PdSe2 (001)/monoclinic Al2O3 (100) interface by r2SCAN+rVV10 with HSE06 band edges → valence band offset (PdSe2 relative to Al2O3) 2.78 eV
NaLuS2 (10-11)/Bi2O2Se (101) interface, lattice match 2 by r2SCAN+rVV10 with HSE06 band edges → valence band offset (NaLuS2 relative to Bi2O2Se) -0.769 eV, conduction band offset (NaLuS2 relative to Bi2O2Se) 1.53 eV